EAM (force field) gives Co2Cu3Pd3 in No. 59 (periodic 2/2 multilayer) a bulk elastic modulus of 151 GPa.
PBEsol predicts that CoRuPd4Al6 in I4/mmm has a bulk elastic modulus of 181 GPa.
PET-MAD-S 1.6 (machine-learned potential) predicts that Pb4SSe2Te in No. 160 has a bulk elastic modulus of 47 GPa.
r2SCAN predicts that A-type Lu2O3 in No. 164 has a bulk elastic modulus of 166 GPa. In the lab, Lu2O3 (Ia-3) shows a bulk modulus of 139 GPa (293 K).